Task: estimate the r2SCAN+rVV10 result for Rb4K3LiBr8 [R-3m].
Answer: V/N 35.6 Å^3/atom

Q: What does r2SCAN+rVV10 give for InCoGaF6 [C2]?
A: The maximum site-projected spin moment is 2.690 μB.

Task: estimate the DFT-LDA result for In2GaF5 [I4mm] (uniaxial [110] strain of +2%).
Answer: energy relative to the unstrained structure 0.229 meV atom⁻¹ and σ_uniaxial (tensile > 0) 0.204 GPa

Task: estimate the r²SCAN result for Rh4Ga3Sn [I4/mmm].
Answer: absorption cross section per unit volume of a small sphere in water from 400 to 700 nm 16 μm²/μm³ and absorption cross section per unit volume of a small sphere in water from 700 to 1350 nm 6.8 μm²/μm³

Q: What does GAM give for Hg5ZnS4TeSe [Pm] (pressure: 0.5 GPa)?
A: The V/N is 28.9 Å^3/atom.

Task: estimate the DD-RSH-CAM result for Ruddlesden-Popper Ba2ZrO4 [I4/mmm] (+1% uniaxial strain along [100]).
Answer: calculated electronic band gap 5.78 eV

Task: estimate the PBEsol+DMFT at 600 K with a fixed double counting result for Hf2Co [I4/mcm].
Answer: magnetic-ion character at the poorer band edge in DMFT, set to 0 if gapless or if a wide band determines the gap 0.00 % and average long-lived magnetic moment of the Co atoms from DMFT 0.15 μB

Task: estimate the GGA-PBEsol result for AlGa3O4F4 [P-6m2].
Answer: orientationally averaged electronic relative permittivity ε_r,∞ 3.004, polarization-averaged long-wavelength refractive index 1.733 and refractive index difference n_e − n_o -0.044

Q: What does r²SCAN give for MgIrSn [P4/nmm]?
A: The ħω_p (intraband, unscreened) is 4.58 eV, the smallest principal Drude plasma energy ħω_p is 4.07 eV, the ħω of the lowest plasmon is 17.61 eV, the solar energy absorption of an opaque layer is 51 %, the daylight transmission at 10 nm thickness is 29 % and the spectral width of the indefinite-permittivity range is 0.00 eV.

Task: estimate the r²SCAN result for RbAu(IO3)4 [C2].
Answer: shear modulus G 14.5 GPa, Young's modulus 35.3 GPa, Poisson's coefficient ν 0.22, mass density 5.42 g/cc, bulk modulus B 20.1 GPa and elastic anisotropy (universal index) 1.2

Task: estimate the r²SCAN result for TaTi2O6 [P-31m].
Answer: V/N 10.6 Å^3/atom

Task: estimate the GGA-PBEsol result for SrAlF6 [Fm-3m] (+1.2% (001) biaxial strain).
Answer: lowest optical-branch frequency at the BZ center (negative for an imaginary mode) 46.17 cm⁻¹

Q: What does Meep, on r2SCAN+rVV10 give for In4GeSb2Te [I-42m] (gap: own, wavelength: 193, period: 100, width: 30, height: 150)?
A: The extinction ratio of the wire grid at 193 nm is 10.0 dB and the TM transmittance of the wire-grid polarizer at 193 nm is 27 %.

Q: What does r²SCAN give for TiRu5Al4 [P4/mmm]?
A: The incompressibility is 223 GPa.

Q: What does r²SCAN give for La2Rh4P3 [I-4m2]?
A: The stiffness coefficient c11 is 239 GPa, the stiffness coefficient c12 is 120 GPa, the stiffness coefficient c13 is 104 GPa, the stiffness coefficient c33 is 270 GPa, the stiffness coefficient c44 is 54.3 GPa and the stiffness coefficient c66 is 74.8 GPa.

Task: estimate the GGA-PBEsol result for Gd3FeAlS7 [P63].
Answer: length of lattice vector a 9.379 Å and lattice constant c 6.146 Å

Task: estimate the r2SCAN+SOC result for Zr4ON3F5 [P21/c].
Answer: spin-splitting energy ΔE (VB) 0.00 meV, spin-splitting coefficient α_VB 0.00 eV Å, SOC-induced conduction-band spin splitting 0.00 meV and conduction-band spin-splitting coefficient α 0.00 eV Å

Task: estimate the r2SCAN with HSE06 band edges result for a N-on-S antisite (NS) in sodalite-type Mg4P6N12S.
Answer: E_ZPL (electron capture, initial charge 0) 4.57 eV, relaxation energy for electron capture in charge state 0 1.22 eV, average phonon energy ⟨ħω⟩ for electron trapping at a defect of charge 0 46 meV, Huang–Rhys factor (lower bound) for electron capture in the 0 charge state 26.6, classical CC-diagram barrier to nonradiative electron trapping by a defect of charge 0 2.31 eV and PL peak position for radiative electron capture by the 0 charge state 3.35 eV

Task: estimate the r2SCAN+U result for AlTi2O4 [I-4] (remark: elastically unstable).
Answer: stiffness coefficient c16 -3.8 GPa

Task: estimate the WC result for Y6ScGaN8 [P2/m].
Answer: calculated E_g^dir 0.278 eV

Q: What does r²SCAN give for Zr2RhIrGe2 [Pmc21]?
A: The d_NN(Rh–Ge) is 2.49 Å, the d_NN(Ir–Ge) is 2.50 Å and the d_NN(Zr–Ge) is 2.83 Å.

Task: estimate the SevenNet-0 (machine-learned potential) result for Cd2Zn3Se3Te2 [R3m] (remark: without LO-TO splitting).
Answer: highest phonon wavenumber at q = 0 (without LO–TO splitting) 197 cm⁻¹

Task: estimate the r2SCAN+rVV10 result for NiSi3P4(100) on top of HfO2(010) [Pbca], coincidence cell 3.
Answer: work of separation (WoS) 1.59 J m⁻² and shortest film–substrate distance 1.68 Å

Q: What does r2SCAN+rVV10 give for C12H12N4 [P21/c]?
A: The stiffness coefficient c46 is -0.6 GPa.